monoclinic CdZnInOF5 [Pc] | r²SCAN+rVV10 | vertical energy gap from the conduction band edge to the next band up: 2.35 eV | minimum VB1–VB2 splitting over states near the VBM: 0.00 eV | lowest hole effective mass in any crystal direction: 7.81 m_e | mh* along the heaviest direction: 47.81 m_e | splitting between the spin-up and spin-down valence band maxima: 0.00 eV | energy separation between the highest and second-highest valence bands at the VBM k-point: 0.03 eV